First-principles data

ZrNbFe2 in Fm-3m
functional: r²SCAN
reflectivity at 450 nm: 57 %
reflectivity at 550 nm: 57 %
reflectivity at 633 nm: 59 %
reflectivity at 650 nm: 59 %